When monoclinic C4H10N12O8 [C2/c] (under 3 GPa) is calculated with r²SCAN+D3(BJ), the longest distance from O to its first shell of neighbours is 1.459 Å and the change in volume is -12.12 %.
We ran HSE06 on monoclinic CaTiGe2O7 [C2] ((001)-plane biaxial strain: -0.5%) and found that its longest distance from O to its first shell of neighbours is 1.922 Å and its strain normal to the (001) plane is 0.493 %.